Q: What does r2SCAN+U give for Li$_{4}$Fe$_{3}$V$_{3}$W$_{2}$O$_{16}$ (P1, No. 1)?
A: The average Li Bader charge is 0.90 e, the average Fe Bader charge is 1.59 e, the average V Bader charge is 1.95 e, the average W Bader charge is 3.18 e and the average O Bader charge is -1.29 e.

Task: estimate the r2SCAN meta-GGA result for KGe$_{2}$N$_{3}$ (Cmc2$_{1}$, No. 36).
Answer: average K Bader charge 0.79 e, average Ge Bader charge 2.12 e and average N Bader charge -1.68 e

Task: estimate the r2SCAN+rVV10 result for C$_{8}$H$_{18}$S$_{2}$Te (C2/c, No. 15).
Answer: average C Bader charge -0.01 e, average H Bader charge 0.02 e, average Te Bader charge 0.57 e and average S Bader charge -0.38 e

Task: estimate the r2SCAN meta-GGA result for B19 MoIr.
Answer: average Mo Bader charge 0.86 e and average Ir Bader charge -0.86 e

Task: estimate the r2SCAN meta-GGA result for Sr2NbN3 (C2/c).
Answer: average Sr Bader charge 1.49 e, average Nb Bader charge 2.18 e and average N Bader charge -1.72 e

Task: estimate the r2SCAN+rVV10 result for FeTaSe$_{2}$ (P2$_{1}$/c, No. 14).
Answer: average Fe Bader charge 0.27 e, average Ta Bader charge 1.32 e and average Se Bader charge -0.80 e

Q: What does r2SCAN+rVV10 give for BaEuMnS$_{3}$ (Cmcm, No. 63)?
A: The average Ba Bader charge is 1.49 e, the average Eu Bader charge is 1.53 e, the average Mn Bader charge is 1.05 e and the average S Bader charge is -1.35 e.

Task: estimate the r2SCAN meta-GGA result for Rh$_{3}$PtGa (C2/c, No. 15).
Answer: average Rh Bader charge -0.10 e, average Pt Bader charge -0.45 e and average Ga Bader charge 0.74 e

Q: What does r2SCAN meta-GGA give for NiAs-type MgSe?
A: The average Mg Bader charge is 1.69 e and the average Se Bader charge is -1.69 e.

Q: What does r2SCAN meta-GGA give for Au2ZnAl (Cm)?
A: The average Au Bader charge is -1.17 e, the average Zn Bader charge is 0.53 e and the average Al Bader charge is 1.81 e.

Task: estimate the r2SCAN meta-GGA result for Rh.
Answer: average Rh Bader charge 0.00 e

Q: What does r2SCAN+rVV10 give for Sr$_{2}$Mg$_{3}$Bi$_{4}$ (Cmce, No. 64)?
A: The average Sr Bader charge is 1.38 e, the average Mg Bader charge is 1.49 e and the average Bi Bader charge is -1.81 e.

Q: What does r2SCAN+rVV10 give for Sr$_{3}$MgP (Pm$\bar{3}$m, No. 221)?
A: The average Sr Bader charge is 1.31 e, the average Mg Bader charge is -1.71 e and the average P Bader charge is -2.21 e.

Task: estimate the r2SCAN meta-GGA result for Pd$_{4}$Au$_{5}$ (Immm, No. 71).
Answer: average Pd Bader charge 0.06 e and average Au Bader charge -0.05 e

Q: What does r2SCAN meta-GGA give for CuZnSe$_{2}$ (P3m1, No. 156)?
A: The average Cu Bader charge is 0.52 e, the average Zn Bader charge is 0.80 e and the average Se Bader charge is -0.66 e.

Q: What does r2SCAN meta-GGA give for Pu$_{2}$Rh$_{3}$Ga (R$\bar{3}$m, No. 166)?
A: The average Pu Bader charge is 1.17 e, the average Rh Bader charge is -0.85 e and the average Ga Bader charge is 0.20 e.

Q: What does r2SCAN+rVV10 give for Cs$_{2}$LaCeSe$_{4}$ (P$\bar{3}$m1, No. 164)?
A: The average Cs Bader charge is 0.77 e, the average La Bader charge is 1.86 e, the average Ce Bader charge is 1.82 e and the average Se Bader charge is -1.31 e.

Task: estimate the r2SCAN+rVV10 result for PbGa2UCl8 (P2/m, monoclinic).
Answer: average Pb Bader charge 1.36 e, average Ga Bader charge 0.78 e, average U Bader charge 2.39 e and average Cl Bader charge -0.66 e

Task: estimate the r2SCAN meta-GGA result for Zr$_{3}$CrCo$_{8}$ (R3m, No. 160).
Answer: average Zr Bader charge 1.45 e, average Cr Bader charge 0.47 e and average Co Bader charge -0.60 e

Q: What does r2SCAN+rVV10 give for Ba6Bi2PS (P21/c)?
A: The average Ba Bader charge is 1.22 e, the average Bi Bader charge is -1.94 e, the average P Bader charge is -1.94 e and the average S Bader charge is -1.53 e.

Task: estimate the r2SCAN+rVV10 result for TeSe$_{2}$ (P$\bar{3}$m1, No. 164).
Answer: average Te Bader charge 0.87 e and average Se Bader charge -0.44 e

Task: estimate the r2SCAN meta-GGA result for Ba$_{2}$NH (R$\bar{3}$m, No. 166).
Answer: average Ba Bader charge 1.31 e, average N Bader charge -1.84 e and average H Bader charge -0.78 e

Task: estimate the r2SCAN meta-GGA result for Sr$_{2}$MgCu$_{4}$Ga$_{3}$ (P$\bar{4}$m2, No. 115).
Answer: average Sr Bader charge 1.37 e, average Mg Bader charge 1.40 e, average Cu Bader charge -0.75 e and average Ga Bader charge -0.38 e